Calculated properties

- monoclinic Ti₇CN₆ (No. 12), V_N⁰ defect (site 1 of 3), 42-atom host supercell, chemical potentials taken from the elemental phases: SG4 (remark: doubtful: it includes the strain energy of another functional's geometry) E_f 2.68 eV
- 3R delafossite YCuO₂, V_Y⁰ defect, Y-rich conditions: DFT (r2SCAN) E_f 11.22 eV
- Mg2SeI2, neutral Se vacancy in a sheet, 35-atom cell, from the pure elements: MS2 (remark: doubtful: it includes the strain energy of another functional's geometry) E_f 4.31 eV
- marcasite FeS2 (Pnnm), neutral Fe vacancy, Fe-rich: DFT (r2SCAN) E_f 2.95 eV
- Cr2WMoC4 (Pmm2), neutral Cr vacancy (site 1 of 2), 32-atom cell, from the pure elements: hybrid DFT (HSE06) (remark: doubtful: it includes the strain energy of another functional's geometry) E_f 5.17 eV
- monoclinic TlZnCl₃ (No. 12), V_Cl⁰ defect (1-fold site), 30-atom host supercell, chemical potentials taken from the elemental phases: DFT-PBEsol E_f 3.39 eV